First-principles data

formula & space group & theory & result \\
\hline
AsPu$_2$S & R$\bar{3}$m & r2SCAN & imaginary dielectric function ε$_2$ (interband only) at 0.5 eV 18; imaginary dielectric function ε$_2$ (interband only) at 0.75 eV 17; imaginary dielectric function ε$_2$ (interband only) at 1 eV 18; imaginary dielectric function ε$_2$ (interband only) at 1.25 eV 32; imaginary dielectric function ε$_2$ (interband only) at 1.5 eV 16; imaginary dielectric function ε$_2$ (interband only) at 2 eV 8.0 \\
scandium palladium sulfide Sc$_2$PdS & Cmcm & r2SCAN & imaginary dielectric function ε$_2$ (interband only) at 0.5 eV 47; imaginary dielectric function ε$_2$ (interband only) at 0.75 eV 32; imaginary dielectric function ε$_2$ (interband only) at 1 eV 20; imaginary dielectric function ε$_2$ (interband only) at 1.25 eV 12; imaginary dielectric function ε$_2$ (interband only) at 1.5 eV 12; imaginary dielectric function ε$_2$ (interband only) at 2 eV 11 \\
B$_2$CLa & Pbam & r2SCAN & imaginary dielectric function ε$_2$ (interband only) at 0.5 eV 34; imaginary dielectric function ε$_2$ (interband only) at 0.75 eV 28; imaginary dielectric function ε$_2$ (interband only) at 1 eV 22; imaginary dielectric function ε$_2$ (interband only) at 1.25 eV 19; imaginary dielectric function ε$_2$ (interband only) at 1.5 eV 15; imaginary dielectric function ε$_2$ (interband only) at 2 eV 11 \\
Ca$_2$MgIn$_9$ intermetallic & P4/mmm & r2SCAN & imaginary dielectric function ε$_2$ (interband only) at 3 eV 5.8; imaginary dielectric function ε$_2$ (interband only) at 5 eV 2.8 \\
Mg$_2$PdPt$_2$Sc$_2$Zn & P$\bar{4}$m2 & r2SCAN & imaginary dielectric function ε$_2$ (interband only) at 0.5 eV 109; imaginary dielectric function ε$_2$ (interband only) at 0.75 eV 51; imaginary dielectric function ε$_2$ (interband only) at 1 eV 28; imaginary dielectric function ε$_2$ (interband only) at 1.25 eV 16; imaginary dielectric function ε$_2$ (interband only) at 1.5 eV 11; imaginary dielectric function ε$_2$ (interband only) at 2 eV 6.2 \\
CaCu$_5$Ga$_7$ intermetallic & Imm2 & r2SCAN & imaginary dielectric function ε$_2$ (interband only) at 0.5 eV 98; imaginary dielectric function ε$_2$ (interband only) at 0.75 eV 58; imaginary dielectric function ε$_2$ (interband only) at 1 eV 53; imaginary dielectric function ε$_2$ (interband only) at 1.25 eV 45; imaginary dielectric function ε$_2$ (interband only) at 1.5 eV 47; imaginary dielectric function ε$_2$ (interband only) at 2 eV 32 \\
aluminum hafnium nitride AlHf$_4$N$_3$ & P6$_3$/mmc & r2SCAN & imaginary dielectric function ε$_2$ (interband only) at 0.5 eV 39; imaginary dielectric function ε$_2$ (interband only) at 0.75 eV 42; imaginary dielectric function ε$_2$ (interband only) at 1 eV 57; imaginary dielectric function ε$_2$ (interband only) at 1.25 eV 45; imaginary dielectric function ε$_2$ (interband only) at 1.5 eV 30; imaginary dielectric function ε$_2$ (interband only) at 2 eV 29 \\
HfCu$_2$ intermetallic & P6/mmm & r2SCAN & imaginary dielectric function ε$_2$ (interband only) at 3 eV 11; imaginary dielectric function ε$_2$ (interband only) at 5 eV 5.6 \\